DFT results

crystal; symmetry; functional; shortest distance from Pd to its first shell of neighbours [Å]; longest distance from Pd to its first shell of neighbours [Å]
TiPd₂Ag₄; No. 12; DFT-r2SCAN; 2.651; 3.137